## Bi$_3$In$_3$Tm$_{10}$ [P$\bar{6}$2m]
r2SCAN results
remark: 4f moments left out; the magnetic order is undecided
magnetic moment per formula unit: 0.90 μB

## L21 Cu$_2$GdIn
PBEsol results
remark: other calculations of this phase find no net moment
magnetic moment per formula unit: 7.05 μB

## LiSrTl$_2$ [Fm$\bar{3}$m]
r2SCAN results
magnetic moment per formula unit: 0.00 μB

## ZrRu4Zn2Ge [P4/mmm]
r2SCAN results
magnetic moment per formula unit: 1.10 μB

## Ca2AlCrF10 [P-1]
N12 results
remark: another spin order may be lower
magnetic moment per formula unit: 3.00 μB

## H1 Mn4 Ni4 [I4/mmm, no. 139]
r2SCAN results
magnetic moment per formula unit: 18.50 μB

## GaIr$_2$Ti$_3$ [P4/mmm]
r2SCAN results
magnetic moment per formula unit: 0.00 μB

## Ga$_2$GdIr$_2$ [I4/mmm]
PBEsol+U+SOC results
remark: another spin order may be lower
magnetic moment per formula unit: 7.16 μB

## Al$_4$CaCoLaNi [P2$_1$/m]
PBEsol results
magnetic moment per formula unit: 0.00 μB

## NiPtRh$_2$ [P4mm]
r2SCAN results
magnetic moment per formula unit: 0.00 μB

## Al$_3$GeRbSb$_2$ [C2/c]
HSE06 results
magnetic moment per formula unit: 0.00 μB

## C$_3$Cl$_3$N$_3$O$_3$ [C2/c]
r2SCAN+D4 results
magnetic moment per formula unit: 0.00 μB

## Hg$_2$MgSe$_3$ [Imm2]
r2SCAN+rVV10 results
magnetic moment per formula unit: 0.00 μB

## AgF$_6$LiV [P312]
OFR2 results
remark: another spin order may be lower
magnetic moment per formula unit: 1.00 μB

## MgCoZn [P-4m2]
r2SCAN results
remark: the magnetic order is undecided
magnetic moment per formula unit: 1.6 μB

## Al$_3$CoNb$_2$ [P4/mmm]
r2SCAN results
remark: the magnetic order is undecided
magnetic moment per formula unit: 0.00 μB

## La$_2$O$_4$SiTe [Pbcm]
r2SCAN results
magnetic moment per formula unit: 0.00 μB

## BaF$_4$Ge [P4/nmm]
r2SCAN results
magnetic moment per formula unit: 0.00 μB

## Ba$_3$Nb$_4$O$_{15}$Ti [Pc]
r2SCAN results
magnetic moment per formula unit: 0.00 μB

## LaPd3Ga2 [P6/mmm]
r2SCAN results
magnetic moment per formula unit: 0.00 μB

## BiCaO$_3$ [Pnma]
r2SCAN results
magnetic moment per formula unit: 0.00 μB

## Co3PtNi2 [P3m1]
HSE06 results
remark: another spin order may be lower
magnetic moment per formula unit: 7.80 μB

## F$_{10}$InKV$_2$ [Pmma]
r2SCAN results
magnetic moment per formula unit: 0.00 μB

## SrTiF5 [P21/c]
r2SCAN+U results
magnetic moment per formula unit: 0.00 μB